First-principles data

r2SCAN+U and HSE06 gives InWO4 (#65) an electronic permittivity of 4.77, an ionic permittivity of 19.6, a refractive index of 2.18, a birefringence of 0.285, a reflectance below the gap of 0.138 and an electronic polarisability of 9.66 Å³ per formula unit. r2SCAN+U and HSE06 predicts that MnMoF5 (#15) has an electronic permittivity of 2.40, an ionic permittivity of 6.59, a refractive index of 1.55, a birefringence of 0.034, a reflectance below the gap of 0.046 and an electronic polarisability of 7.72 Å³ per formula unit. DFT-HSE06 predicts that β-HgB4O7 has an electronic permittivity of 3.66, a refractive index of 1.91, a birefringence of 0.017, a reflectance below the gap of 0.098 and an electronic polarisability of 11.0 Å³ per formula unit. DFT-HSE06 gives Ca2Mg2GeSi (#99) an electronic permittivity of 14.5, a refractive index of 3.80, a birefringence of 0.299, a reflectance below the gap of 0.341 and an electronic polarisability of 27.5 Å³ per formula unit. r2SCAN and r2SCAN+rVV10 gives Ga7Te10 (#155) an electronic permittivity of 9.02, an ionic permittivity of 2.77, a refractive index of 3.00, a birefringence of 0.118, a reflectance below the gap of 0.251 and an electronic polarisability of 92.9 Å³ per formula unit. DFT-HSE06 gives Rb2Li2GeO4 (P-1) an electronic permittivity of 2.66, a refractive index of 1.63, a birefringence of 0.024, a reflectance below the gap of 0.058 and an electronic polarisability of 11.5 Å³ per formula unit.